With r2SCAN+U, we obtain for Ba2Co3F10 (C2/m, No. 12) a maximum sphere-projected spin moment of 2.63 μB.

Calculations on Sr3Pd4Si4 (Immm, No. 71) with r2SCAN meta-GGA yield a cell volume per atom of 20.9 A^3/atom.

With r2SCAN+rVV10, we obtain for PtAgBi6 (R-3) an electric field gradient Vzz at Ag of 5.81 ×10²¹ V/m², a silver electric field gradient (EFG) asymmetry parameter of 0.00, an electric field gradient Vzz at Bi of -17.7 ×10²¹ V/m², a bismuth electric field gradient (EFG) asymmetry parameter of 0.74, a magnitude of CQ(Bi) of 181 MHz and a highest nuclear quadrupole resonance frequency of bismuth of 28.8 MHz.

Calculations on Sc6Ir2B (C2/m, No. 12) with r2SCAN meta-GGA yield a D_calc of 6.25 g/cm³, an energy relative to the most stable decomposition products of 181 meV/atom, a cohesive energy of the solid of 5.55 eV per atom and an electronic density of states at the Fermi level N(EF) of 0.69 per eV per atom.

With r2SCAN meta-GGA, we obtain for Na2MnIr2S6 (C2/m, No. 12) a net spin moment of 0.00 μ_B/atom.

Calculations on AgZnInTe3 (C222_1, No. 20) with r2SCAN+rVV10 yield a D_calc of 5.88 g/cm³, an energy relative to the most stable decomposition products of 10 meV/atom and a cohesive energy of the solid of 2.89 eV per atom.

Calculations on VNbO5 (P4/nmm) with rVV10 yield a stiffness matrix element C13 of 43.97 GPa, a stiffness matrix element C33 of 52.61 GPa, a stiffness matrix element C44 of 29.06 GPa and a Poisson's ratio from the Hill-averaged bulk and shear moduli of 0.285.

Calculations on Cd3Ir2Ag (P4/mmm, No. 123) with DFT-LDA yield a lowest optical phonon frequency at Γ (imaginary shown as negative) of 82.64 cm-1.

With r2SCAN+rVV10 with HSE06 band edges, we obtain for Ba(110) on a BaF2(111) (fluorite structure) substrate an n-type barrier height of 1.10 eV.

With r2SCAN with independent particles and HSE06's gap, where absorption reaches 1 per μm, we obtain for xenotime yttrium phosphate (I4_1/amd, No. 141) (gap: HSE06, wavelength: 589, thickness: 500) (remark: by direct transitions alone, 0.21 eV above the indirect gap) a photon energy at which the absorption coefficient reaches 1 μm⁻¹ of 8.03 eV.

With r2SCAN+rVV10, we obtain for Ca2La4Sb3N2 (I4/mmm, No. 139) an elastic stiffness constant C11 of 108 GPa, an elastic stiffness constant C12 of 45.5 GPa, an elastic stiffness constant C13 of 33.6 GPa, an elastic stiffness constant C33 of 113 GPa, an elastic stiffness constant C44 of 26.0 GPa and an elastic stiffness constant C66 of 38.2 GPa.

With r2SCAN meta-GGA, we obtain for BaPt2Ga3 (Cmcm) a real relative permittivity (n² − k²) at 633 nm of -2.0 and an imaginary relative permittivity (2nk) at 633 nm of 17.

Calculations on RhSiS (P21/c) with DFT (PBEsol) yield a cell volume per atom of 15.2 A^3/atom.

With r2SCAN meta-GGA, we obtain for CaGaSi (P6_3/mmc, No. 194) a resistivity–mean free path product along the worst axis of 46.7 ×10⁻¹⁶ Ω m².

Calculations on MgBeO2 (Pna2_1, No. 33) with r2SCAN meta-GGA yield an enthalpy of formation of -2.87 eV per atom.

With r2SCAN+rVV10, we obtain for AlGeTe3 (P-31m, No. 162) an enthalpy of formation of -0.29 eV per atom.